1. Y2CF (R-3m, rhombohedral): r2SCAN meta-GGA volume 16.2 Å³/atom
2. Ta3W6Mo2 (C2/m): r2SCAN+rVV10 (remark: doubtful: it includes the strain energy of another functional's geometry) formation energy -0.09 eV/atom
3. CuNi5Ti6 (P-1, triclinic): r2SCAN meta-GGA resistivity times mean free path along worst axis 37.7 ×10⁻¹⁶ Ω m²
4. Zr4Ge3Si (Pm, monoclinic): r2SCAN meta-GGA field gradient Vzz (Si) -2.55 ×10²¹ V/m², field gradient's asymmetry (Si) 0.31
5. CuAlS2 (P63/mmc): HSE06 hybrid DFT calculated band gap 2.44 eV [measured: CuAlS2 (chalcopyrite): band gap 3.5 eV (approximate)]
6. strontium orthoplumbate (Pbam, orthorhombic), temp. 300 K: r2SCAN meta-GGA lattice thermal conductivity within one 100 nm grain (a) 3.6 W/(m K), lattice thermal conductivity within one 100 nm grain (b) 3.5 W/(m K), lattice thermal conductivity within one 100 nm grain (c) 5.6 W/(m K)
7. W2AlNiO8 (P1, triclinic): r2SCAN meta-GGA Curie Weiss temperature -135 K
8. Nb2TiBaO8 (C2/m, monoclinic): r2SCAN + SOC valence spin splitting 0.00 meV, valence spin splitting coefficient α 0.00 eV Å, conduction spin splitting 0.00 meV, conduction spin splitting coefficient α 0.00 eV Å
9. CuBiFr2Br6 (Fm-3m, cubic): r2SCAN+rVV10 calculated least direct gap 1.73 eV, calculated band gap with spin-orbit coupling 0.72 eV, calculated least direct gap with spin-orbit coupling 1.12 eV
10. AgCaSb2 (P4/nmm, tetragonal): r2SCAN+rVV10 wavelength (dip in reflectance) 470 nm, reflectance (dip in reflectance) 22 %
11. CuPt4Fe3 (P4/mmm, tetragonal): r2SCAN meta-GGA log moment slope with log volume 0.41, hydrostatic bulk modulus 216 GPa
12. tetragonal CuAlTe2(110) covered by tetragonal SnF4(001): r2SCAN+rVV10 with HSE06 band edges valence offset (film less substrate) -4.76 eV, conduction offset (film less substrate) -1.33 eV
13. CaBa2C6O6N6 (R-3, rhombohedral): GW (G0W0@r2SCAN) calculated band gap 7.22 eV
14. PdDy2BaO5 (P4/mbm, tetragonal), electrons: HSE06 hybrid DFT highest power factor over relaxation time (300 K) 19 ×10¹⁰ W/(m K² s), highest power factor over relaxation time (600 K) 27 ×10¹⁰ W/(m K² s), highest power factor over relaxation time (900 K) 27 ×10¹⁰ W/(m K² s)
15. OsEuNaH6 (F-43m, cubic): r2SCAN meta-GGA bulk modulus 48 GPa
16. Cu3Ni (Pmmm, orthorhombic): r2SCAN meta-GGA electron-phonon coupling constant λ 0.094, electrons' mean free path at 300 K 31.81 nm
17. RhSi3P3 (P21, monoclinic): r2SCAN meta-GGA largest shear thickness coupling k2 0.0 %, largest clamped film e31f 0.10 C/m², largest harvesting figure 0.06 GPa
18. Pd2SrGe (Pnma, orthorhombic): r2SCAN meta-GGA volume 20.0 Å³/atom
19. 2H-gallium phosphide, electrons: PBEsol on HSE06 bands (remark: The mobility isn't shown to be converged with the carriers' mesh of wavevectors; Its two meshes differ by a factor of 1.5 or more, so the mobility and what follows from it may be far off) effective density of states at 300 K 2.1 ×10¹⁹ per cm³, modelled Seebeck coefficient at 1e18 per cm3 at 300 K -500 μV/K, modelled highest power factor at 300 K 72 μW/(cm K²), electronic permittivity 9.40, static permittivity 11.4, highest phonon energy 48 meV
20. dilithium naphthalenedicarboxylate (P21/c, monoclinic), O monovacancy, site multiplicity 4, Wyckoff letter e, coordinates 0.1 0.67 0.57: HSE06 hybrid DFT transition level above valence band (+1/0) 1.58 eV, transition level below conduction band (+1/0) 1.69 eV
21. Ga3AlN4 (Pm), electrons: r2SCAN + SOC Seebeck coefficient at 300 K (doping 1e+18 per cm³) -302 μV/K, Seebeck coefficient at 300 K (doping 1e+19 per cm³) -127 μV/K, Seebeck coefficient at 300 K (doping 1e+20 per cm³) -34 μV/K
22. cubic SnTe(100)/tetragonal Bi2OS2(001) interface: r2SCAN+rVV10 work of separation 0.398 J/m², shortest distance across 3.13 Å, interface dipole 0.0350 eV
23. hexagonal V2AlC(0001)/orthorhombic GdAlO3(100) interface: r2SCAN+rVV10 shortest distance across 1.89 Å, interface dipole 1.66 eV
24. GaZr5HfSb2 (Amm2, orthorhombic): HISS+SOC density of states within about 0.2 eV of the Fermi level 0.269 states/eV per atom
25. In5NSb4 (I-4, tetragonal): SevenNet-0 (machine-learned potential) volume 31.5 Å³/atom
26. Ba2NF (Fd-3m): r2SCAN meta-GGA volume 22.9 Å³/atom
27. stannite HgCu2GeS4, substitutional Mn impurity at the Cu site, site fraction 1/8: r2SCAN meta-GGA lattice constant a 5.586 Å, lattice constant c 10.43 Å, mean distance from the doped site to its 4 nearest neighbours 2.408 Å, change in volume per atom 2.245 %
28. chalcopyrite CdSiAs2 (I-42d), -2% uniaxial strain along [001]: HSE06 hybrid DFT lattice constant a 5.956 Å, lattice constant c 10.73 Å, density 5.067 g/cm³, mean distance to the nearest neighbour 2.431 Å, shortest distance from As to its first shell of neighbours 2.357 Å, longest distance from As to its first shell of neighbours 2.652 Å [measured: unstrained CdSiAs2 (chalcopyrite, I-42d): a = 5.884, c = 10.882 Å (298 K), density 5.12 g/cm³ (from lattice constants)]
29. Ag4CuAu3Bi4 (I-42m): MACE-MPA-0 (machine-learned potential) (remark: without LO-TO splitting) highest zone-center phonon 124 cm-1
30. KRbP6 (P4/mcc, tetragonal): DFT (PBEsol) volume 30.4 Å³/atom
31. PbSrRb2Br6 (P21/c, monoclinic): r2SCAN+rVV10 volume 37.1 Å³/atom
32. Zn3Y3Si2 (Cmcm, orthorhombic): r2SCAN meta-GGA unscreened plasma energy of free electrons 2.85 eV, least unscreened plasma energy over polarisations 2.26 eV, lowest plasmon 14.22 eV, sunlight absorbed by an opaque piece 49 %, daylight through a 10 nm film 30 %, width of hyperbolic range 0.00 eV